First-principles data

Calculations on Ni3PtGa3Al (R3, rhombohedral) with r2SCAN meta-GGA yield an E above hull of 55 meV atom⁻¹, a cohesion energy of 4.49 eV atom⁻¹, a density of states at the Fermi energy of 0.28 per eV per atom, an unenhanced Sommerfeld coefficient γ of 5.36 mJ/(mol K²), a calculated density of 9.75 g/cm³ and a formation enthalpy with spin-orbit coupling of -0.518 eV atom⁻¹.

With r2SCAN meta-GGA, we obtain for LaPt4Al3 (R-3m) an E above hull of 0.0 meV atom⁻¹, a cohesion energy of 5.85 eV atom⁻¹, a density of states at the Fermi energy of 0.26 per eV per atom, an unenhanced Sommerfeld coefficient γ of 4.80 mJ/(mol K²), a calculated density of 11.73 g/cm³ and a formation enthalpy with spin-orbit coupling of -1.143 eV atom⁻¹.

Calculations on BaNi2Sn (Pmmn, orthorhombic) with r2SCAN meta-GGA yield an E above hull of 113 meV atom⁻¹, a cohesion energy of 3.96 eV atom⁻¹, a density of states at the Fermi energy of 0.69 per eV per atom, an unenhanced Sommerfeld coefficient γ of 6.48 mJ/(mol K²), a calculated density of 6.67 g/cm³ and a formation enthalpy with spin-orbit coupling of -0.312 eV atom⁻¹.

With r2SCAN meta-GGA, we obtain for Zr4MnPd3 (P4/mmm, tetragonal) an E above hull of 85 meV atom⁻¹, a cohesion energy of 5.25 eV atom⁻¹, a density of states at the Fermi energy of 0.82 per eV per atom, an unenhanced Sommerfeld coefficient γ of 15.44 mJ/(mol K²) and a calculated density of 8.27 g/cm³.